compound; symmetry; functional; remark; result
BaNi₂Si; R3m; MACE-MPA-0 (machine-learned potential); -; "stiffness matrix element C11 144.9 GPa; stiffness matrix element C12 63.99 GPa; stiffness matrix element C13 19.67 GPa; stiffness matrix element C33 97.66 GPa; stiffness matrix element C44 -9.99 GPa"
RbCuSe; I4/mmm; PBEsol; doubtful: the cell is unstable against strain in DFT; "stiffness matrix element C11 16.33 GPa; stiffness matrix element C12 12.99 GPa; stiffness matrix element C13 3.01 GPa; stiffness matrix element C33 41.74 GPa; stiffness matrix element C44 -5.64 GPa"
Si₃Sn; Fm3̄m; SevenNet-l3i5 (machine-learned potential); doubtful: the cell is unstable against strain in DFT; "stiffness matrix element C11 56.96 GPa; stiffness matrix element C12 72.09 GPa; stiffness matrix element C44 -75.51 GPa"